First-principles data

Pt2RhGa (Fmmm); DFT (r2SCAN); 5d-projected local density of states at the Fermi level per eV per platinum atom 0.55; 4d-projected local density of states at the Fermi level per eV per rhodium atom 1.08; 4s-projected local density of states at the Fermi level per eV per gallium atom 0.057; 4p-projected local density of states at the Fermi level per eV per gallium atom 0.13
La₂Ir₃CuGa₄ (P-4m2); DFT (r2SCAN); 5d-projected local density of states at the Fermi level per eV per lanthanum atom 0.80; 4f-projected local density of states at the Fermi level per eV per lanthanum atom 0.11; 5d-projected local density of states at the Fermi level per eV per iridium atom 0.62; 3d-projected local density of states at the Fermi level per eV per copper atom 0.17; 4s-projected local density of states at the Fermi level per eV per gallium atom 0.067; 4p-projected local density of states at the Fermi level per eV per gallium atom 0.53
La₆RuZn₂ (Amm2); DFT (r2SCAN); 5d-projected local density of states at the Fermi level per eV per lanthanum atom 1.10; 4f-projected local density of states at the Fermi level per eV per lanthanum atom 0.11; 4d-projected local density of states at the Fermi level per eV per ruthenium atom 0.37; 3d-projected local density of states at the Fermi level per eV per zinc atom 0.011
Cu₃ReCl₂F₆ (C2/m); r2SCAN+rVV10; 3d-projected local density of states at the Fermi level per eV per copper atom 0.89; 5d-projected local density of states at the Fermi level per eV per rhenium atom 0.38; 3p-projected local density of states at the Fermi level per eV per chlorine atom 0.096; 2p-projected local density of states at the Fermi level per eV per fluorine atom 0.085
ScIr₂Sn₂ (Pmmn); DFT (r2SCAN); 3d-projected local density of states at the Fermi level per eV per scandium atom 0.28; 5d-projected local density of states at the Fermi level per eV per iridium atom 0.20; 5s-projected local density of states at the Fermi level per eV per tin atom 0.046; 5p-projected local density of states at the Fermi level per eV per tin atom 0.22
Pt3Bi4 (C2/m); r2SCAN+rVV10; 5d-projected local density of states at the Fermi level per eV per platinum atom 0.30; 6s-projected local density of states at the Fermi level per eV per bismuth atom 0.050; 6p-projected local density of states at the Fermi level per eV per bismuth atom 0.46
TiTa₂W₈ (C2/m); DFT (r2SCAN); 3d-projected local density of states at the Fermi level per eV per titanium atom 0.64; 5d-projected local density of states at the Fermi level per eV per tantalum atom 0.48; 5d-projected local density of states at the Fermi level per eV per tungsten atom 0.34
GdB₂C₂ (P4/mbm); DFT (r2SCAN); 5d-projected local density of states at the Fermi level per eV per gadolinium atom 0.43; 4f-projected local density of states at the Fermi level per eV per gadolinium atom 0.067; 2p-projected local density of states at the Fermi level per eV per boron atom 0.098; 2p-projected local density of states at the Fermi level per eV per carbon atom 0.051
Mg₄IrSn (P-1); DFT (r2SCAN); 5d-projected local density of states at the Fermi level per eV per iridium atom 0.69; 5s-projected local density of states at the Fermi level per eV per tin atom 0.033; 5p-projected local density of states at the Fermi level per eV per tin atom 0.40
Y₅Ir₂Ag (I4/mcm); DFT (r2SCAN); 4d-projected local density of states at the Fermi level per eV per yttrium atom 0.73; 5d-projected local density of states at the Fermi level per eV per iridium atom 0.19; 4d-projected local density of states at the Fermi level per eV per silver atom 0.036
Ca2MgPd4Sb3 (P-4m2); DFT (r2SCAN); 3d-projected local density of states at the Fermi level per eV per calcium atom 0.32; 4d-projected local density of states at the Fermi level per eV per palladium atom 0.29; 5s-projected local density of states at the Fermi level per eV per antimony atom 0.041; 5p-projected local density of states at the Fermi level per eV per antimony atom 0.53
Co3NiRh4 (I4/mmm); DFT (r2SCAN); 3d-projected local density of states at the Fermi level per eV per cobalt atom 0.85; 3d-projected local density of states at the Fermi level per eV per nickel atom 0.74; 4d-projected local density of states at the Fermi level per eV per rhodium atom 0.71
Pd₈Si₂As (C2/m); DFT (r2SCAN); 4d-projected local density of states at the Fermi level per eV per palladium atom 0.24; 3p-projected local density of states at the Fermi level per eV per silicon atom 0.34; 4s-projected local density of states at the Fermi level per eV per arsenic atom 0.074; 4p-projected local density of states at the Fermi level per eV per arsenic atom 0.43
Cr₂Ni₉Ge (P4/mmm); DFT (r2SCAN); 3d-projected local density of states at the Fermi level per eV per chromium atom 1.26; 3d-projected local density of states at the Fermi level per eV per nickel atom 1.01; 4s-projected local density of states at the Fermi level per eV per germanium atom 0.025; 4p-projected local density of states at the Fermi level per eV per germanium atom 0.16
ScNi4Si (Cmmm); DFT (r2SCAN); 3d-projected local density of states at the Fermi level per eV per scandium atom 0.51; 3d-projected local density of states at the Fermi level per eV per nickel atom 0.55; 3p-projected local density of states at the Fermi level per eV per silicon atom 0.39
CrMn3Ga2C2 (P3m1); DFT (r2SCAN); 3d-projected local density of states at the Fermi level per eV per chromium atom 0.74; 3d-projected local density of states at the Fermi level per eV per manganese atom 0.45; 4s-projected local density of states at the Fermi level per eV per gallium atom 0.019; 4p-projected local density of states at the Fermi level per eV per gallium atom 0.11; 2p-projected local density of states at the Fermi level per eV per carbon atom 0.065
Fe2Co (C2/m); DFT (r2SCAN); 3d-projected local density of states at the Fermi level per eV per iron atom 0.28; 3d-projected local density of states at the Fermi level per eV per cobalt atom 0.25
BaCa3Pd (I4mm); r2SCAN+rVV10; 5d-projected local density of states at the Fermi level per eV per barium atom 1.09; 3d-projected local density of states at the Fermi level per eV per calcium atom 0.45; 4d-projected local density of states at the Fermi level per eV per palladium atom 0.048
Mn₃IrGe (P2₁3); DFT (r2SCAN); 3d-projected local density of states at the Fermi level per eV per manganese atom 0.45; 5d-projected local density of states at the Fermi level per eV per iridium atom 0.29; 4s-projected local density of states at the Fermi level per eV per germanium atom 0.026; 4p-projected local density of states at the Fermi level per eV per germanium atom 0.21
Zr₁₀In₃Bi₃ (P-62m); DFT (r2SCAN); 4d-projected local density of states at the Fermi level per eV per zirconium atom 0.77; 5s-projected local density of states at the Fermi level per eV per indium atom 0.006; 5p-projected local density of states at the Fermi level per eV per indium atom 0.10; 6s-projected local density of states at the Fermi level per eV per bismuth atom 0.005; 6p-projected local density of states at the Fermi level per eV per bismuth atom 0.070
Ca₂Cu₃ZnSi₄ (P-4m2); DFT (r2SCAN); 3d-projected local density of states at the Fermi level per eV per calcium atom 0.21; 3d-projected local density of states at the Fermi level per eV per copper atom 0.12; 3d-projected local density of states at the Fermi level per eV per zinc atom 0.021; 3p-projected local density of states at the Fermi level per eV per silicon atom 0.43
Sc₂Pt₂In (P4/mbm); DFT (r2SCAN); 3d-projected local density of states at the Fermi level per eV per scandium atom 0.58; 5d-projected local density of states at the Fermi level per eV per platinum atom 0.14; 5s-projected local density of states at the Fermi level per eV per indium atom 0.033; 5p-projected local density of states at the Fermi level per eV per indium atom 0.57
Ca₃PdIn₃Sn₂ (P-62m); DFT (r2SCAN); 3d-projected local density of states at the Fermi level per eV per calcium atom 0.20; 4d-projected local density of states at the Fermi level per eV per palladium atom 0.058; 5s-projected local density of states at the Fermi level per eV per indium atom 0.054; 5p-projected local density of states at the Fermi level per eV per indium atom 0.27; 5s-projected local density of states at the Fermi level per eV per tin atom 0.007; 5p-projected local density of states at the Fermi level per eV per tin atom 0.29
NiRhS4 (P21/c); DFT (r2SCAN); 3d-projected local density of states at the Fermi level per eV per nickel atom 0.92; 4d-projected local density of states at the Fermi level per eV per rhodium atom 0.82; 3p-projected local density of states at the Fermi level per eV per sulfur atom 0.19